Simulation summary

strontium zinc copper oxide (Sr$_3$ZnCuO$_5$) (No. 44); PBEsol+DMFT (remark: doubtful: the k-mesh, or the interpolation on it, may be too coarse); Sommerfeld constant 1.71 mJ/(mol K²)
CuCN2 (Cmcm), sheet, 1 layer; PBEsol+DMFT; Sommerfeld constant 3.528 mJ/(mol K²)
TaCo$_2$Ni intermetallic (No. 166), (0001) surface, 18.5 Å film; PBEsol+DMFT; Sommerfeld constant 19.464 mJ/(mol K²)
sodium titanium nickel sulfide (Na$_2$TiNi$_2$S$_4$) (No. 12); PBEsol+DMFT; Sommerfeld constant 19.224 mJ/(mol K²)
SrCo$_3$Ga$_2$ intermetallic (No. 191), on the lattice of SrIr3Ga2; PBEsol+DMFT; Sommerfeld constant 94.62 mJ/(mol K²)
cesium cobalt phosphide (CsCo$_2$P$_2$) (No. 139); PBEsol+DMFT; Sommerfeld constant 7.515 mJ/(mol K²)
HfTiSe$_2$Te$_2$ (No. 156), -2% biaxial strain in the (0001) plane; PBEsol+DMFT; Sommerfeld constant 4.938 mJ/(mol K²)
lutetium titanium oxide (Lu$_3$TiO) (No. 221); PBEsol+DMFT; Sommerfeld constant 20.835 mJ/(mol K²)
Fe2PdPtTe8 (C2/m), +2% biaxial strain in the (001) plane, other dimensions held; PBEsol+DMFT; Sommerfeld constant 56.64 mJ/(mol K²)
HfTi$_2$Zn$_3$ intermetallic (No. 164); PBEsol+DMFT; Sommerfeld constant 3.486 mJ/(mol K²)
rhenium nickel boride (ReNiB$_2$) (No. 38); PBEsol+DMFT; Sommerfeld constant 3.340 mJ/(mol K²)
Co$_7$Au intermetallic (No. 225), on the lattice of Co7Cu; PBEsol+DMFT; Sommerfeld constant 128.72 mJ/(mol K²)
Ir2PtNi (I-4m2); PBEsol+DMFT; Sommerfeld constant 14.716 mJ/(mol K²)
Ti$_2$Br$_5$F (No. 38); PBEsol+DMFT; Sommerfeld constant 29.064 mJ/(mol K²)
HfPdGeSi (No. 31); PBEsol+DMFT; Sommerfeld constant 3.748 mJ/(mol K²)
TiAu$_2$ intermetallic (No. 139), +1.2% biaxial strain in the (100) plane; PBEsol+DMFT; Sommerfeld constant 8.658 mJ/(mol K²)